| Formula | Symmetry | System | Functional | Workfunction [eV] | measured |
|---|---|---|---|---|---|
| TaB2 | No. 141 | (1 0 0) surface plane, d_slab = 9.5 Å | r2SCAN+rVV10 | 5.14 | TaB2 (P6/mmm): work function 4.09 eV (298 K) |
| YbCuSi | No. 194 | (0001) surface plane, terminated by half a layer of Yb, with CuSi beneath | r²SCAN | 2.21 | - |
| Ir4Al | No. 87 | (2 3 1) surface plane | r²SCAN | 5.00 | - |
| Sc3Se | No. 63 | (1 3 0) surface plane | r²SCAN | 3.21 | - |
| TiRhCu | No. 107 | (1 1 0) surface plane, d_slab = 6.7 Å | r2SCAN+SOC | 4.53 | - |
| Y3ZnGa2 | - | film with its surfaces parallel to the (110) planes, approx. thickness 10 Å, Sn instead of the outermost Ga | SG4 | 3.75 | - |
| U2Co3Si | P63/mmc | (11-20) surface | r²SCAN | 3.68 | - |
| YPtSb | F-43m | (100) surface, ending in Pt over YSb | r²SCAN | 3.81 | - |
| La16Ni8O33 | No. 82 | (1 0 3) surface plane, terminated by 5 O (out of 9 O), with O and O beneath | r²SCAN | 4.84 | - |
| Al3Si2 | No. 51 | (1 0 0) surface plane | GGA-PBEsol | 4.41 | - |
| Mn2Rh | No. 63 | (0 1 0) surface plane | r²SCAN | 4.24 | - |
| Pd5TlS | No. 123 | (0 0 1) surface plane | r²SCAN | 5.54 | - |